We ran r²SCAN on the Ag3 Al2 Rb1 (120) surface (space group Cmcm) (remark: perhaps lowered by a distortion) and found that its surface energy is 0.72 J/m2.
We ran GGA-PBEsol on the Al1 Si2 Zr2 (010) surface (space group C2/c) (7.8 Å thin film) and found that its surface energy is 1.86 J/m2.
We ran r²SCAN on the Mo1 N36 W18 Zn17 (0001) surface (space group P-3m1) and found that its surface energy is 1.68 J/m2.
We ran r²SCAN on the Mn2 Rh3 Si1 (010) surface (space group Cmmm) (18.9 Å thin film) (remark: doubtful: it includes the strain energy of another functional's geometry) and found that its surface energy is 1.90 J/m2.